SnGeSi in Cm, no. 8
functional: DFT-PBEsol
unit-cell volume: 303.9 Å³
number of atoms in the cell: 12

TlAuCl2 in C2/m, no. 12
functional: r2SCAN+rVV10
unit-cell volume: 213.7 Å³
number of atoms in the cell: 8

MgGe2 in Cmcm, no. 63
functional: DFT-r2SCAN
unit-cell volume (12 atoms): 231.1 Å³

MgAg2Ga8 in C2/m, no. 12
functional: DFT-r2SCAN
unit-cell volume (22 atoms): 429.9 Å³